We ran r2SCAN+U+rVV10 on MnCeCl6 (#12) and found that its hole DOS effective mass is 3.0 m0, its hole effective density of states (Nv) at room temperature is 1.3e+20 per cm³, its energy offset ΔE to the next same-spin valence band is 0.36 eV and its E_VBM − E_VBM(opposite spin) is 0.82 eV.
We ran r2SCAN + SOC on holes in BaSrBi2O6 (P21) (remark: The undoped crystal's own electrons and holes change the coefficient by 10 μV/K or more up to 10¹⁸ per cm³ at 600 K and up to 10¹⁹ at 900 K, and the second set's often at heavier doping and lower temperature too. Those values, of which some even have their sign reversed, hang on the gap, and on giving electrons and holes the same relaxation time. r2SCAN usually makes a gap too narrow. HSE06 gives these bands a gap of 1.00 eV) and found that its S (600 K, doping 1e+18 cm⁻³) is 470 uV/K, its S (600 K, doping 1e+19 cm⁻³) is 510 uV/K, its S (600 K, doping 1e+20 cm⁻³) is 316 uV/K and its S (600 K, doping 1e+21 cm⁻³) is 124 uV/K.
When Ag2TeS (Cmc21) is calculated with r2SCAN+rVV10, the single-crystal elastic constant C11 is 88.2 GPa, the single-crystal elastic constant C12 is 50.0 GPa, the single-crystal elastic constant C13 is 35.3 GPa, the single-crystal elastic constant C22 is 79.6 GPa, the single-crystal elastic constant C23 is 44.0 GPa and the single-crystal elastic constant C33 is 50.6 GPa.
When HoSmLi2Te4 (#10) is calculated with r2SCAN+rVV10, the shortest Li–Te bond length is 3.01 Å, the shortest Ho–Te bond length is 3.06 Å and the shortest Sm–Te bond length is 3.11 Å.
We ran r2SCAN+rVV10 on 3R-WS2 (R3m) (at 300 K) and found that its third- to second-order force ratio F_3/F_2 in percent at classical thermal displacements is 11, its percentage contribution of four-phonon processes to the scattering of heat-carrying phonons is 6 and its percentage contribution of tunneling to thermal conductivity is 0.00.
When LaNi2Al (P63/mmc) is calculated with r²SCAN, the intraband plasma frequency is 4.45 eV, the √⟨v_F²⟩ is 4.35 ×10⁵ m/s, the ρλ is 11.7 ×10⁻¹⁶ Ω m², the ħω_p,min is 3.53 eV, the maximum Drude plasma frequency is 4.84 eV and the resistivity scaling figure of merit ρλ for the best axis is 10.3 ×10⁻¹⁶ Ω m².
We ran r²SCAN on RhCoV2Ge2 (#6) and found that its ΔE_f is -0.41 eV/atom.
Measurements on unstrained CaMoO4 (I41/a) find a refractive index of 1.97. Measurements on unstrained CaMoO4 (powellite, I41/a) find a size of the birefringence of 0.011 (at 589 nm). We ran PBEsol on powellite (calcium molybdenum oxide) (+2% biaxial strain in the (001) plane, other dimensions held) and found that its lowest q = 0 optical phonon frequency ν_opt (minus sign if imaginary) is 110.7 cm⁻¹, its average electronic part of the relative permittivity is 3.959, its mean long-wavelength refractive index is 1.990 and its birefringence Δn (n_e − n_o) is 0.007.
We ran LDA on LuCuO2 (R-3m) and found that its conduction-band effective mass is 0.66 m0.
When YAM (yttrium aluminum monoclinic) is calculated with r2SCAN0 (remark: without LO-TO splitting), the highest phonon wavenumber at q = 0 (without LO–TO splitting) is 927 cm⁻¹.
We ran r2SCAN+rVV10 on Cu2RbI3 (#63) and found that its shortest Cu–I bond length is 2.59 Å and its shortest Rb–I bond length is 3.65 Å.
We ran r²SCAN on IrScBiO6 (#163) (at 300 K) and found that its κ_L along a is 2.4 W/m-K, its b-axis lattice thermal conductivity is 2.4 W/m-K and its lattice thermal conductivity along the c axis is 2.3 W/m-K.
When Dy2Pd2Pb (P4/mbm) is calculated with r²SCAN, the Im ε_inter at ħω = 0.5 eV is 48, the Im ε_inter at ħω = 0.75 eV is 46, the Im ε_inter at ħω = 1 eV is 40, the Im ε_inter at ħω = 1.25 eV is 23, the Im ε_inter at ħω = 1.5 eV is 18 and the Im ε_inter at ħω = 2 eV is 17.
We ran r²SCAN on Pd2NiTa (#139) and found that its 5d orbital population per Ta atom (occupied states) is 3.8, its occupied Ta 5d band center relative to the Fermi level is -3.20 eV, its 3d orbital population per Ni atom (occupied states) is 8.9, its occupied Ni 3d band center relative to the Fermi level is -1.71 eV, its 4d orbital population per Pd atom (occupied states) is 9.2 and its occupied Pd 4d band center relative to the Fermi level is -3.88 eV.
When PaY2C2 (#164) is calculated with r²SCAN, the largest site-resolved magnetic moment is 0.09 μB, the μ_0M_s is 0.05 T and the absolute DOS spin polarization at E_F is 27 %.
In the lab, BP (zincblende, F-43m) shows an electron mass of 0.67 m_e (300 K). We ran r²SCAN on wurtzite boron monophosphide (#186) and found that its effective mass of conduction electrons within the a–b plane is 0.43 m0 and its m_e* along c is 0.25 m0.